Computed values

r²SCAN+U gives tetragonal Cu3Mn3O8 in P4_32_12 a volume of the unit cell (Z = 4) of 572.3 Å³ and a volume per atom of 10.22 Å³. DFT-LDA predicts that MgGeAs2 in I-42d has a volume of the unit cell of 383.7 Å³ and a number of atoms in the cell of 16. r2SCAN meta-GGA gives Hf3NbCo8 in R3m a volume of the unit cell (hexagonal axes) of 484.6 Å³, a number of formula units Z of 3 and a volume per atom of 13.46 Å³. DFT-LDA gives trigonal SnPbSi2Te6 in P312 a volume of the unit cell of 299.7 Å³ and a number of atoms in the cell of 10. r2SCAN meta-GGA predicts that HgZn5S3Se3 in P3m1 has a volume of the unit cell of 265.8 Å³ and a number of formula units Z of 1. r²SCAN+rVV10 gives orthorhombic BaRu4P4 in Cmmm a volume of the unit cell (18 atoms) of 387.2 Å³. MACE-MPA-0 (machine-learned potential) gives V2Re3CoGa2 in R3m a volume of the unit cell (hexagonal axes) of 329.4 Å³, a number of formula units Z of 3 and a volume per atom of 13.73 Å³. r2SCAN meta-GGA predicts that monoclinic Pt7Cu5 in C2/m has a volume of the unit cell of 333.6 Å³ and a number of formula units Z of 2. r2SCAN meta-GGA gives NaAlSi3O8 in Pc a volume of the unit cell (26 atoms) of 341.9 Å³. r2SCAN meta-GGA gives Ti5CO2N2 in R-3m a volume of the unit cell (hexagonal axes) of 292.5 Å³ and a number of atoms in the cell of 30. DFT (PBEsol) predicts that triclinic Co9AgCu2 in P-1 has a volume of the unit cell of 266.5 Å³ and a number of atoms in the cell of 24. PET-MAD-S 1.6 (machine-learned potential) predicts that NaNbO3 in R3m has a volume of the unit cell (hexagonal axes, 15 atoms) of 186.6 Å³. PET-MAD-S 1.6 (machine-learned potential) gives Al3P2As in P3m1 a volume of the unit cell of 127.8 Å³, a number of formula units Z of 1 and a volume per atom of 21.30 Å³. EAM (force field) predicts that monoclinic Pd7Cu2 in C2/m has a volume of the unit cell (Z = 2) of 255.5 Å³ and a volume per atom of 14.19 Å³. DFT (PBEsol) predicts that Zr2Fe8SiGe3 in Amm2 has a volume of the unit cell of 357.4 Å³ and a number of formula units Z of 2. r2SCAN meta-GGA predicts that Bi2MgS4 in Pnma has a volume of the unit cell (Z = 4) of 746.8 Å³.